Computed values

compound & symmetry & system & method & remark & result \\
\hline
ordered MnS$_{0.75}$Se$_{0.25}$ & Cm & - & GGA-PBEsol & not the ground state & density of states within about 0.2 eV of the Fermi energy 0.626 states/eV per atom; spin polarization P close to the Fermi level -35.24 %; maximum site-projected spin moment 4.160 μ_B \\
Al & Fm-3m & +3.38% shear strain between [001] and [110] & r²SCAN & - & density of states within about 0.2 eV of the Fermi energy 0.348 states/eV per atom; average v$_F$ 15.38 10⁵ m/s; total energy per atom referenced to zero strain 3.294 meV atom⁻¹; σ$_{shear}$ 2.271 GPa \\
MoN & P6$_3$/mmc & under uniaxial strain of +2.4% in the [1$\bar{1}$00] direction & TM & - & density of states within about 0.2 eV of the Fermi energy 0.385 states/eV per atom \\
YNi4As2 & P42/mnm & (001) surface, 5.6 Å film & HSE & - & density of states within about 0.2 eV of the Fermi energy 0.485 states/eV per atom \\
Al$_4$Sb$_3$Se & Pmm2 & - & LDA & - & density of states within about 0.2 eV of the Fermi energy 0.310 states/eV per atom \\
TiNb & - & (110) film, about 10 Å thick, with Ta for the outermost Nb & GGA-PBEsol & - & density of states within about 0.2 eV of the Fermi energy 1.777 states/eV per atom \\
tetragonal Nb$_4$N$_3$ & - & +4.5% shear, axes [001] and [100] & GGA-PBEsol & - & density of states within about 0.2 eV of the Fermi energy 0.389 states/eV per atom; total energy per atom referenced to zero strain 7.269 meV atom⁻¹; σ$_{shear}$ 4.528 GPa \\
BaPtGe2 & R-3m & - & r²SCAN & - & density of states within about 0.2 eV of the Fermi energy 0.351 states/eV per atom; average v$_F$ 6.309 10⁵ m/s \\
HfNb$_4$ & R$\bar{3}$m & constrained to the TiNb$_4$ lattice & r²SCAN & - & density of states within about 0.2 eV of the Fermi energy 1.288 states/eV per atom \\
HfTaW$_2$Si$_2$ & Fmm2 & - & OFR2 & - & density of states within about 0.2 eV of the Fermi energy 0.715 states/eV per atom \\
ZnNi$_2$Ga & P4/mmm & - & WC & - & density of states within about 0.2 eV of the Fermi energy 0.544 states/eV per atom; average v$_F$ 5.149 10⁵ m/s \\
TiMo$_2$Al$_2$ & P4/mbm & -3.6% biaxial (110) strain at constant perpendicular cell length & HSE & - & density of states within about 0.2 eV of the Fermi energy 0.173 states/eV per atom; total energy per atom referenced to zero strain 61.81 meV atom⁻¹; average of the two in-plane principal stresses (tension taken as positive) -19.54 GPa \\
HfGe & P6$_3$/mmc & initialized in the wurtzite phase & GGA-PBEsol & - & density of states within about 0.2 eV of the Fermi energy 0.161 states/eV per atom; Drude plasma energy ħω_p averaged over directions 2.173 eV; ħω_p,ab 1.649 eV; Drude plasma frequency for light polarized along c 2.954 eV; bulk resistivity × MFP, directional mean 59.48 10⁻¹⁶ Ω m²; (ρλ)_ab 91.54 10⁻¹⁶ Ω m² \\
MnP-type VS & - & under biaxial strain of -0.8% in the (010) plane & GGA-PBEsol & - & density of states within about 0.2 eV of the Fermi energy 0.884 states/eV per atom; total energy per atom referenced to zero strain 1.810 meV atom⁻¹; average of the two in-plane principal stresses (tension taken as positive) -2.766 GPa \\
HfNi2Ge & P63/mmc & - & HSE & - & density of states within about 0.2 eV of the Fermi energy 0.509 states/eV per atom \\
Zr$_3$AlC & Pm$\bar{3}$m & under biaxial strain of +1% in the (001) plane & r²SCAN & - & density of states within about 0.2 eV of the Fermi energy 0.440 states/eV per atom; total energy per atom referenced to zero strain 3.644 meV atom⁻¹; average of the two in-plane principal stresses (tension taken as positive) 3.090 GPa \\
Ba2Pd3O5 & Cmmm & - & GGA-PBEsol & - & density of states within about 0.2 eV of the Fermi energy 0.604 states/eV per atom \\
EuIrGe$_2$ & R$\bar{3}$m & - & GGA-PBEsol & - & density of states within about 0.2 eV of the Fermi energy 1.062 states/eV per atom; average v$_F$ 2.343 10⁵ m/s; spin polarization P close to the Fermi level 56.32 %; maximum site-projected spin moment 6.620 μ_B; Poisson's ratio (Voigt–Reuss–Hill average) 0.343; v$_L$ (polycrystal) 3.695 km s⁻¹ \\
Fe$_2$CoNi & P4/mmm & -4.5% biaxial (110) strain at constant perpendicular cell length & LDA & - & density of states within about 0.2 eV of the Fermi energy 1.044 states/eV per atom; average v$_F$ 2.621 10⁵ m/s; spin polarization P close to the Fermi level -73.27 %; maximum site-projected spin moment 2.670 μ_B \\
LuZrInAl & P4mm & - & HSE & - & density of states within about 0.2 eV of the Fermi energy 0.640 states/eV per atom; average v$_F$ 4.067 10⁵ m/s \\
Ba$_2$Mg$_4$GaSn$_3$ & P$\bar{4}$m2 & under uniaxial strain of +1% in the [001] direction & GGA-PBEsol & - & density of states within about 0.2 eV of the Fermi energy 0.367 states/eV per atom; total energy per atom referenced to zero strain 0.304 meV atom⁻¹; stress along the uniaxial loading direction (positive for tension) 0.522 GPa \\
NiAu$_2$Zn$_3$ & - & (101)-oriented film, ≈9-Å-thick layer with the outermost Au substituted by Pt, indices in the ordered crystal's lattice basis & HSE03 & doubtful & density of states within about 0.2 eV of the Fermi energy 0.290 states/eV per atom \\
Sr$_2$SnAs$_2$ & Immm & - & r²SCAN & - & density of states within about 0.2 eV of the Fermi energy 0.323 states/eV per atom \\
ZrV$_2$SiC$_4$ & P3m1 & - & HSE & - & density of states within about 0.2 eV of the Fermi energy 0.318 states/eV per atom \\